First-principles data

crystal  symmetry  method  volume of the conventional unit cell (Z = 2) [Å³]
Ca₆Au₅  Immm, #71  DFT-r2SCAN  561.2